tetragonal Zn₂Pd₄HfMg (P4/mmm) was studied in DFT (r2SCAN), where its reflectivity for light of wavelength 450 nm equals 40 %, its reflectivity for light of wavelength 550 nm equals 43 %, its reflectivity for light of wavelength 633 nm equals 53 % and its reflectivity for light of wavelength 650 nm equals 55 %.
A neutral vacant Fe site in rhombohedral Co₃FeSi₄ (R3) (supercell size: 32 atoms) was studied in r2SCAN+rVV10, where its DOS within ~0.4 eV of E_F equals 0.341 states/eV per atom, its DOS spin polarization near E_F equals -9.77 % and its highest spin magnetic moment among all atomic sites equals 0.789 Bohr magnetons.
Within DFT (r2SCAN), the (101) face of tetragonal Ir₂Y₃ (I4/mcm) (Ir-terminated, with Y beneath) is found to have a workfunction of 3.00 eV.
Within DFT (r2SCAN), monoclinic Mo₂CrK₃O₆ (C2/m) (remark: not the ground state; doubtful: the cell isn't fully relaxed) is found to have a magnetic moment per atom of 0.58 Bohr magnetons per atom.
Within PBEsol+D3(BJ), a neutral vacant Ga site in orthorhombic Ga₂SrB₂O₇ (Cmcm) (48-atom supercell, elemental reference states) (remark: doubtful: it includes the strain energy of another functional's geometry) is found to have a formation energy E_f of 10.45 eV.
Within DFT (r2SCAN), rhombohedral La₂PTe (R3̄m) is found to have an average volume per atom of 30.9 Å³ per atom.
orthorhombic Mg₁₄CuCaO₁₆ (Pmmm) was studied in r2SCAN+U, where its average partial charge on calcium by Bader partitioning equals 1.47 e, its average partial charge on copper by Bader partitioning equals 1.16 e, its average partial charge on magnesium by Bader partitioning equals 1.74 e and its average partial charge on oxygen by Bader partitioning equals -1.69 e.
a BeSr/zirconia gate stack was studied in DFT (r2SCAN) (remark: a learned potential made the glass), where its vacuum work function of the electrode cleaved from the insulator equals 2.821 eV and its work of separation W_sep without relaxation equals 3.130 J m-2.